We ran DFT-r2SCAN on beta-BaP2O6 (T = 600 K) and found that its single-grain lattice thermal conductivity κl (a axis, 100 nm grain) is 1.8 W/m·K, its intragranular κ_lat along the b axis (grain size 100 nm) is 0.72 W/m·K and its c-axis lattice thermal conductivity of a single 100 nm grain is 0.74 W/m·K.